Simulation summary

NaAgCl2 (P4/mmm) (+2.4% biaxial strain in the (110) plane) was studied in SevenNet-l3i5 (machine-learned potential), where its total energy per atom referenced to zero strain equals 3.338 meV atom⁻¹ and its avg. in-plane stress (+ = tension) equals 0.928 GPa. Within r²SCAN, monoclinic Sn₂HgAu₉ (C2, monoclinic) (+3% biaxial (001) strain at constant perpendicular cell length) (remark: doubtful) is found to have a total energy per atom referenced to zero strain of 19.07 meV atom⁻¹. Within vdW-DF-cx, 3C-carborundum (F4̄3m, cubic) (+3% [111] uniaxial strain) is found to have a total energy per atom referenced to zero strain of 14.99 meV atom⁻¹ and an axial stress under uniaxial loading (tensile positive) of 14.77 GPa. AsI3 (R-3) (+2% uniaxial strain along [1-100], other dimensions held) was studied in PET-MAD-S 1.6+D3(BJ) (machine-learned potential), where its total energy per atom referenced to zero strain equals 1.005 meV atom⁻¹ and its axial stress under uniaxial loading (tensile positive) equals 0.399 GPa.